Crystal	Space group	Functional	Result
TiTaWAl	P4mm, #99	PBEsol	unit cell volume 64.53 Å³; number of atoms in the cell 4
MoGeSi	Cmcm, #63	PET-MAD-S 1.6 (machine-learned potential)	unit cell volume (Z = 4) 169.5 Å³